trigonal ZnMgSe2 (space group P3m1, no. 156)
functional: r²SCAN
cell volume: 98.06 Å³
number of formula units Z: 1
volume per atom: 24.51 Å³

rhombohedral WB2 (space group R-3m, no. 166)
functional: PET-OMat-S (machine-learned potential)
cell volume V (hexagonal axes): 166.1 Å³
number of atoms in the cell: 18

orthorhombic CdHgSeTe (space group Fmm2, no. 42)
functional: Stillinger-Weber (force field)
unit-cell volume: 1970 Å³
number of atoms in the cell: 64

cubic PdBr2 (space group Pa-3, no. 205)
functional: GGA-PBEsol
conventional cell volume (12 atoms): 260.3 Å³

monoclinic AlIn3NAs3 (space group Cm, no. 8)
functional: HSEsol
unit cell volume (Z = 2): 361.4 Å³

Pd7Fe (space group Fm-3m)
functional: TM
unit cell volume (Z = 4): 462.8 Å³

rutile PbO2
functional: SevenNet-l3i5 (machine-learned potential)
unit cell volume (6 atoms): 87.99 Å³

orthorhombic CoCu3O6 (space group Cmmm, no. 65)
functional: r2SCAN+U
unit cell volume: 195.0 Å³
number of atoms in the cell: 20

CsCl-type KBr
functional: PET-MAD-S 1.6 (machine-learned potential)
cell volume (Z = 1): 63.27 Å³

chalcopyrite CdSnP2 (space group I-42d)
functional: r2SCAN+rVV10
volume of the unit cell: 403.2 Å³
number of formula units Z: 4

trigonal NbTiGe (space group P3m1, no. 156)
functional: r²SCAN
cell volume (3 atoms): 52.36 Å³

monoclinic MoZrSi2 (space group P21/m, no. 11)
functional: MS-PBEl
conventional cell volume (Z = 2): 126.9 Å³